Simulation summary

Pu2Ti2O5S2 (space group I4/mmm) was studied in r2SCAN meta-GGA, where its energy above the convex hull equals 0.0 meV atom⁻¹, its crystal binding energy relative to isolated atoms equals 6.33 eV atom⁻¹, its D(EF) equals 0.07 per eV per atom, its bare electronic specific heat coefficient γ equals 1.9 mJ/(mol K²), its ρ equals 7.18 g/cm3 and its energy of formation including the spin-orbit interaction equals -3.047 eV atom⁻¹.
orthorhombic Sn2(BF4)F3 (space group Pnma) was studied in r²SCAN+rVV10, where its phonon entropy Sph(50 K) equals 51 J/(mol K), its phonon entropy Sph(100 K) equals 118 J/(mol K), its phonon entropy Sph(200 K) equals 219 J/(mol K), its phonon entropy Sph(298 K) equals 292 J/(mol K), its phonon entropy Sph(600 K) equals 443 J/(mol K) and its phonon entropy Sph(1000 K) equals 564 J/(mol K).
V2Pt3Zn (space group P4/mmm) (+0.75% uniaxial strain along [001]) was studied in PBEsol+DMFT, where its electronic specific-heat coefficient γ equals 11.736 mJ/(mol K²).
Within PET-OMAD-S (machine-learned potential), tetragonal Ti2TaBi (space group P4/mmm) is found to have an entropy at 298.15 K of 144.88 J/(mol K).
Cr3Si-type Nb3Pt was studied in DFT-LDA, where its lowest zone-center optical phonon frequency (negative if imaginary) equals 65.07 cm^-1, its average linear CTE at 300 K equals 6.351 ppm/K, its average Grüneisen parameter at 300 K equals 1.867, its constant-pressure heat capacity (Cp) at 300 K equals 99.16 J/(mol K) and its entropy at 298.15 K equals 143.36 J/(mol K).
monoclinic CsHSO4 (space group P21/c) was studied in r2SCAN meta-GGA, where its phonon entropy Sph(50 K) equals 34.3 J/(mol K), its phonon entropy Sph(100 K) equals 73.5 J/(mol K), its phonon entropy Sph(200 K) equals 126.7 J/(mol K), its phonon entropy Sph(298 K) equals 165.2 J/(mol K), its phonon entropy Sph(600 K) equals 252.0 J/(mol K) and its phonon entropy Sph(1000 K) equals 328.3 J/(mol K).
cubic V4AgTe8 (space group F-43m) was studied in PBEsol+DMFT, where its electronic specific-heat coefficient γ equals 125.51 mJ/(mol K²).
Within r2SCAN meta-GGA, Li2BaSiS4 (space group I-42m) is found to have an isochoric molar heat capacity at 50 K of 39.2 J/(mol K), an isochoric molar heat capacity at 100 K of 92.8 J/(mol K), an isochoric molar heat capacity at 200 K of 151.2 J/(mol K), an isochoric molar heat capacity at 298 K of 173.6 J/(mol K), an isochoric molar heat capacity at 600 K of 192.0 J/(mol K) and an isochoric molar heat capacity at 1000 K of 196.8 J/(mol K).
hexagonal MgTi4GaC2 (space group P-6m2) was studied in r2SCAN meta-GGA, where its energy above the convex hull equals 45 meV atom⁻¹, its crystal binding energy relative to isolated atoms equals 5.50 eV atom⁻¹, its D(EF) equals 0.46 per eV per atom, its bare electronic specific heat coefficient γ equals 8.64 mJ/(mol K²) and its ρ equals 4.42 g/cm3.
Ti6CN2 (space group P-31m) was studied in PBEsol+DMFT, where its electronic specific-heat coefficient γ equals 37.674 mJ/(mol K²).
Hg4CdTeSe4 (space group I-4m2) was studied in r²SCAN+rVV10, where its energy above the convex hull equals 23 meV atom⁻¹, its crystal binding energy relative to isolated atoms equals 2.07 eV atom⁻¹, its D(EF) equals 0.006 per eV per atom, its bare electronic specific heat coefficient γ equals 0.14 mJ/(mol K²), its ρ equals 7.52 g/cm3 and its energy of formation including the spin-orbit interaction equals -0.318 eV atom⁻¹.
tetragonal BaIrIn5 (space group P4/mmm) was studied in r2SCAN meta-GGA, where its energy above the convex hull equals 93 meV atom⁻¹, its crystal binding energy relative to isolated atoms equals 3.39 eV atom⁻¹, its D(EF) equals 0.32 per eV per atom, its bare electronic specific heat coefficient γ equals 5.18 mJ/(mol K²), its ρ equals 8.27 g/cm3 and its energy of formation including the spin-orbit interaction equals -0.368 eV atom⁻¹.